Calculated properties

formula  space group  case  functional  work function φ [eV]
CsCl-type YMg  -  (110) face, YMg-terminated, with YMg beneath  r²SCAN  3.65
CaCo2BP  I4mm  (100) face, film 7.2 angstroms in thickness  rVV10  4.28
Sc3Ag4Al4  Immm  (101) face  r²SCAN  3.25
Sc3ZrAl8  R3m  (0001) face, Sc-terminated, with Al, Sc, 3 Al and Zr beneath  r²SCAN  3.52
ScHfIr2  -  slab model of the (100) surface, ~9 Å thick ({110} of the parent cubic lattice), outermost Ir replaced by Pt  r²SCAN  4.01
Ag3BiSe4  C2/m  (110) face, terminated by a half layer of Ag, with 2 Se beneath  r²SCAN  5.33
LaIrPdGa2  P4/nmm  (100) surface, 8.5 Å film  HSE  3.73
SrVOSe2  C2/m  (201) surface, ending in Se over V  r²SCAN  5.81
Sc3MgO  Pm-3m  (110) face, terminated by 2 Sc, with ScMgO beneath  r²SCAN  2.95
ZrGa2  Cmmm  (110) surface, ending in half a plane of Ga over Ga and Zr  r²SCAN  4.53
MnIr4Ga  P-3m1  (01-12) face  r²SCAN  4.98
Ta2WCo9  -  slab model of the (0001) surface, ~12 Å thick ({111} of the parent cubic lattice), outermost Co replaced by Rh  GGA-PBEsol  5.26
YbPdPb  P-62m  (10-10) face, terminated by a half layer of YbPdPb, with Pb beneath  r²SCAN  3.77
La6Ni6P17  I-43m  (211) face, terminated by 2 P, with P beneath  r²SCAN  4.38
Zr8Au  I4/mmm  (001) face, film 8.4 angstroms in thickness  EV93  3.15
Y3Co  Pnma  (001) face, film 15.4 angstroms in thickness  BEEF-vdW  3.47
Ru2Al3  I4/mmm  (101) face, Ru-terminated, with Al beneath  r²SCAN  3.90
Ag6SbF12  R-3  (10-11) surface, ending in F over AgF  r²SCAN  6.13
Cd2Sn2SbAs3  C2  (001) face, Sb-terminated, with Cd beneath  r²SCAN+rVV10  4.24
L12 ScIr3  -  (110) face  r²SCAN+rVV10  4.50
L21 TmAu2In  -  (100) face, terminated by a half layer of Au, with TmIn beneath  r²SCAN  4.31
Ba2CaPt7B2  R-3m  (0001) face, Pt-terminated, with Ba beneath  r²SCAN  2.89
Nb6O  P4_2/mnm  (100) face  r²SCAN  4.41
Heusler Pd2HfAl  Fm-3m  (100) surface, ending in half a plane of Pd over HfAl  r²SCAN  4.21
V3Al  Pm-3n  (110) surface, ending in half a plane of V over V  r²SCAN  4.00
LaAu2Zn3  P6/mmm  (11-20) face  r²SCAN  3.84
Sc4AgAl3  Pmmm  (010) face, Sc2Al2-terminated, with Sc2AgAl beneath  r²SCAN  3.97
Fe3Co2Ni2  R3m  (11-20) surface, 4.9 Å film  r²SCAN  4.21
L12 LaSn3  Pm-3m  (211) surface  r²SCAN  3.63
Au2Pd3Sn2  C2/m  (001) face, film 19.6 angstroms in thickness  HSE  4.50
Cu3Ag  P4/nmm  (001) face  r²SCAN  4.34
Sc3AsTe  P21/m  (001) surface, ending in Sc over Te  r²SCAN  2.83